Formula & Space group & Case & Method & Remark & Result \\
\hline
AlAs & - & migration of the potassium interstitial, zinc-blende, singly positive & HSE06 & - & migration barrier (in all three dimensions) 1.17 eV \\
TiO2 & - & migration of the copper interstitial, rutile, singly positive & r²SCAN & this method missed its lab check & migration barrier (along [0 0 1]) 0.07 eV \\
Al2O3 & - & migration of the calcium interstitial, corundum, doubly positive & r²SCAN & this method missed its lab check & migration barrier (in all three dimensions) 3.19 eV \\
Y3Al5O12 & Ia-3d & migration of the bromine interstitial, garnet, singly negative & HSE06 & In r2SCAN a form with the displaced host atom further from the guest, or the host further rearranged, lies up to 0.9 eV below the lowest compact form & migration barrier (in all three dimensions) 1.13 eV \\
GaN & - & migration of the boron interstitial, wurtzite, singly positive & RPA+ on r²SCAN's orbitals & this method missed its lab check & migration barrier (within the (0 0 1) plane) 1.44 eV \\